Calculated properties

| crystal | symmetry | system | functional | remark | result |
|---|---|---|---|---|---|
| C12H8N4S4Zn | C2/c | - | r2SCAN+rVV10 | - | Vzz(Zn) -3.87 ×10²¹ V/m²; EFG asymmetry (Zn) 0.71; Zn quadrupolar coupling constant CQ (absolute value) 11.4 MHz; position of the highest-frequency peak in the zinc NQR spectrum 3.16 MHz |
| Ag3Cu3P2S8 | P1 | - | r2SCAN | signs depend on the cell's orientation | SHG coefficient d22 5.31 pm/V; SHG coefficient d16 -2.18 pm/V; SHG coefficient d33 1.95 pm/V; SHG coefficient d14 0.43 pm/V |
| Ag2CrO2 | P-3m1 | (0001) slab | r2SCAN | on the Ag side of (0001), next to Ag | activation barrier Ea for CH4(ads) dissociation calculated with the r2SCAN functional 2.11 eV; TS energy for CH4 bond scission calculated with the r2SCAN meta-GGA 2.05 eV; CH4 dissociated-state energy with the fragments next to each other (r2SCAN meta-GGA) 1.64 eV |
| Cs2HgSnSe4 | I-42m | (110) slab | r2SCAN | - | surface ionization potential (IP) 3.49 eV |